Simulation summary

- Cs2W3O9(TeO3) (space group P63): r2SCAN calculated density 6.45 g/cm3, energy relative to competing phases -10 meV/atom, cohesive energy of the solid 5.61 eV atom⁻¹
- Ba3Ag2C6S4 (space group R32): r2SCAN+rVV10 calculated density 4.64 g/cm3, cohesive energy of the solid 5.72 eV atom⁻¹
- lithium orthotantalate (space group Pmn2_1): r2SCAN calculated density 4.94 g/cm3, energy relative to competing phases 42 meV/atom, cohesive energy of the solid 5.67 eV atom⁻¹
- Rh2CuIn (space group P4/mmm), spin-unpolarized: r2SCAN calculated density 10.94 g/cm3, cohesive energy of the solid 4.49 eV atom⁻¹, D(EF) 0.804 per eV per atom
- MnPCl8 (space group I-4): PBE calculated density 0.91 g/cm3, energy relative to competing phases 10 meV/atom, cohesive energy of the solid 2.68 eV atom⁻¹
- lithium tetrafluoronickelate(II) (space group I4/mmm): r2SCAN+U calculated density 3.62 g/cm3, energy relative to competing phases 38 meV/atom [observed: Li2NiF4 (inverse spinel, Fd-3m): density = 3.44 g/cm³]
- LiPtZn2 (space group Fm-3m): r2SCAN calculated density 10.06 g/cm3, cohesive energy of the solid 3.14 eV atom⁻¹, D(EF) 0.29 per eV per atom
- matlockite-type strontium fluoroiodide: PBE calculated density 4.26 g/cm3, energy relative to competing phases -23 meV/atom, cohesive energy of the solid 4.22 eV atom⁻¹
- AlB2-type hafnium diboride (space group P6/mmm): r2SCAN calculated density 11.20 g/cm3, energy relative to competing phases -273 meV/atom, cohesive energy of the solid 7.34 eV atom⁻¹, D(EF) 0.09 per eV per atom [observed: density = 11.01 g/cm³, cohesive energy = 494 kcal/mol, or 7.14 eV per atom (derived from the formation enthalpy)]
- antifluorite potassium oxide: PBEsol calculated density 2.469 g/cm3, average nearest-neighbor distance ⟨dNN⟩ 2.740 Å, lattice constant a 6.328 Å, K-site bond length averaged over the 4 nearest neighbours 2.740 Å [observed: density = 2.32 g/cm³ (CaF2 type), a = 6.44 Å (fluorite, X-ray diffraction)]
- YSc2S4 (space group Cmcm): r2SCAN+rVV10 calculated density 3.63 g/cm3, cohesive energy of the solid 5.88 eV atom⁻¹, D(EF) 0.40 per eV per atom
- CsRbPb2Br6 (space group Pm): r2SCAN+rVV10 calculated density 4.76 g/cm3, energy relative to competing phases 31 meV/atom, cohesive energy of the solid 3.11 eV atom⁻¹
- Rh3InSnSb (space group P-6): r2SCAN calculated density 9.40 g/cm3, cohesive energy of the solid 4.54 eV atom⁻¹, D(EF) 0.34 per eV per atom
- GdMg6Rh3 (space group P6/mmm): r2SCAN calculated density 5.34 g/cm3, energy relative to competing phases 124 meV/atom, cohesive energy of the solid 3.39 eV atom⁻¹, D(EF) 0.40 per eV per atom
- LuIr3B2 (space group P6/mmm): r2SCAN calculated density 16.25 g/cm3, energy relative to competing phases 5 meV/atom, cohesive energy of the solid 7.08 eV atom⁻¹, D(EF) 0.28 per eV per atom
- MgHf2O5 (space group Cmcm): PBE calculated density 7.05 g/cm3, energy relative to competing phases 11 meV/atom, cohesive energy of the solid 7.00 eV atom⁻¹
- La6Co5TeO18 (space group P21/c): r2SCAN+U calculated density 7.00 g/cm3, energy relative to competing phases 2 meV/atom
- Hf2WRe2Os (space group P4/mmm): r2SCAN calculated density 18.45 g/cm3, cohesive energy of the solid 7.76 eV atom⁻¹, D(EF) 0.226 per eV per atom
- LiZnIn (space group Pnma): r2SCAN calculated density 5.74 g/cm3, energy relative to competing phases 65 meV/atom, cohesive energy of the solid 2.02 eV atom⁻¹, D(EF) 0.18 per eV per atom
- perovskite Sc3AlN: PBE calculated density 3.39 g/cm3, energy relative to competing phases -108 meV/atom, cohesive energy of the solid 5.29 eV atom⁻¹, D(EF) 0.49 per eV per atom
- Rb2TiAs2 (space group Ibam): r2SCAN+rVV10 calculated density 3.66 g/cm3, energy relative to competing phases -59 meV/atom, cohesive energy of the solid 3.34 eV atom⁻¹
- WRe2Ni (space group Cmcm): r2SCAN calculated density 18.34 g/cm3, cohesive energy of the solid 6.94 eV atom⁻¹, D(EF) 0.75 per eV per atom
- MgZrHg6 (space group Fm-3m): PBEsol calculated density 13.00 g/cm3, D(EF) 0.57 per eV per atom
- ordered Ga0.5Al0.5Sb (space group P-4m2): PBEsol calculated density 4.904 g/cm3, average nearest-neighbor distance ⟨dNN⟩ 2.653 Å, lattice constant a 4.338 Å, lattice parameter c 6.121 Å, Sb-site bond length averaged over the 4 nearest neighbours 2.655 Å